Computed values

r2SCAN+rVV10 run on MgMo4B4 (P-4m2) finished: unit cell volume (Z = 2) = 202.9 Å³
r2SCAN+U+rVV10 run on monoclinic RbAgFeBr5 (C2/c) finished: cell volume (Z = 4) = 1049 Å³
rev-vdW-DF2 run on SnI2Cl6 (I4/m) finished: unit-cell volume (18 atoms) = 580.9 Å³, volume per atom = 32.27 Å³
SevenNet-0 (machine-learned potential) run on cubic TiSiO4 (F-43m) finished: cell volume (Z = 4) = 501.3 Å³, volume per atom = 20.89 Å³
r²SCAN run on monoclinic B6P5As (Cm) finished: conventional cell volume (Z = 2) = 287.2 Å³, volume per atom = 11.97 Å³
r2SCAN+rVV10 run on rock-salt SrS (Fm-3m) finished: volume of the unit cell (Z = 4) = 217.8 Å³, volume per atom = 27.23 Å³
HSE06 run on rhombohedral AuScS2 (R-3m) finished: conventional cell volume (hexagonal axes) = 275.9 Å³, number of atoms in the cell = 12
PBEsol run on hexagonal Ir9Pt (P-6m2) finished: cell volume V (10 atoms) = 142.0 Å³
PBE run on tetragonal Gd2Pd2Pb (P4/mbm) finished: unit cell volume = 234.2 Å³, number of atoms in the cell = 10
PBEsol run on orthorhombic Ir4Cu3Ni (Fmm2) finished: unit cell volume (32 atoms) = 411.0 Å³, volume per atom = 12.84 Å³
r²SCAN run on trigonal Li2MgNi3H9 (P-3m1) finished: unit cell volume (Z = 1) = 102.6 Å³
PBEsol run on trigonal SrZn2Sb2 (P-3m1) finished: unit cell volume (Z = 1) = 132.3 Å³
PBE run on Pd (Fm-3m) finished: conventional cell volume = 61.25 Å³, number of atoms in the cell = 4
PBEsol run on ScRh2Ni (P4/mmm) finished: volume of the conventional unit cell = 55.06 Å³, number of formula units Z = 1
EAM (force field) run on monoclinic Ni2CuAl5 (P2) finished: conventional cell volume (8 atoms) = 118.8 Å³, volume per atom = 14.85 Å³
PBEsol run on cubic TaAg3 (Pm-3m) finished: cell volume V = 68.60 Å³, number of formula units Z = 1, volume per atom = 17.15 Å³
SevenNet-0+D3(BJ) (machine-learned potential) run on orthorhombic Rb5LiS6 (Amm2) (remark: doubtful: it relaxed to a cell whose proportions differ from the given one's by over 8%) finished: volume of the conventional unit cell = 727.3 Å³, number of atoms in the cell = 24
r2SCAN+D3(BJ) run on rock-salt BaO (Fm-3m) finished: conventional cell volume (Z = 4) = 171.2 Å³
r²SCAN run on cubic Nb11W5 (Pm-3m) finished: unit cell volume = 275.5 Å³, number of atoms in the cell = 16
PET-OMat-S (machine-learned potential) run on tetragonal CsLiWO4 (I-4) finished: cell volume = 322.9 Å³, number of atoms in the cell = 14
r²SCAN run on tetragonal BeCd4S5 (I-4m2) finished: unit cell volume (20 atoms) = 457.3 Å³
r²SCAN run on cubic NbSi (P2_13) finished: unit cell volume (8 atoms) = 128.3 Å³, volume per atom = 16.04 Å³
r2SCAN+U run on HgCr2O4 (Fd-3m) finished: unit cell volume = 658.0 Å³, number of atoms in the cell = 56
r2SCAN+rVV10 run on tetragonal ZnI2 (I-42d) finished: unit cell volume (Z = 4) = 433.1 Å³
GFN1-xTB (tight binding) run on orthorhombic Co3NiSi8 (Cmmm) finished: cell volume = 333.4 Å³, number of formula units Z = 2
PBE run on trigonal Se (P3_121) finished: volume of the conventional unit cell (3 atoms) = 89.73 Å³
PET-OMat-S (machine-learned potential) run on rhombohedral Al5N2P2As (R3m) finished: unit cell volume (hexagonal axes) = 504.6 Å³, number of atoms in the cell = 30, volume per atom = 16.82 Å³
HISS run on orthorhombic Mn2Pd3Au3 (Pmmm) finished: conventional cell volume = 129.0 Å³, number of formula units Z = 1
PBEsol run on BeZn4Te5 (I-4m2) finished: conventional cell volume (20 atoms) = 533.7 Å³
PBEsol run on hexagonal RhCo7 (P-6m2) finished: unit cell volume = 87.14 Å³, number of atoms in the cell = 8
r²SCAN run on tetragonal Ag2AlGaTe4 (I-4) finished: unit cell volume (16 atoms) = 490.7 Å³
r²SCAN run on tetragonal Au2Cu2InSn (I4mm) finished: unit cell volume (12 atoms) = 214.9 Å³